DFT results

compound & space group & case & theory & Tr(κL)/3 at 300 K (BTE, ML interatomic potential) [W/m-K] & phonon thermal conductivity in the direction of highest conductivity at 300 K from Boltzmann transport calculations with an ML potential [W/m-K] & κL along the lowest-κ direction at 300 K (MLIP, BTE) [W/m-K] & max-to-min anisotropy ratio of the phonon thermal conductivity at 300 K from BTE calculations with a machine-learned force field & orientation-averaged phonon thermal conductivity at 300 K excluding phonon-isotope scattering (BTE with MLIP force constants) [W/m-K] & mean relative phonon linewidth at 300 K (BTE, machine-learning potential) [%] \\
\hline
Na2GeO3 & Cmc21, #36 & temperature: 300 & Boltzmann equation in PET-MAD (on a structure that the potential relaxed and DFT didn't) & 4.50 & 5.60 & 3.30 & 1.68 & 4.50 & 2.9 \\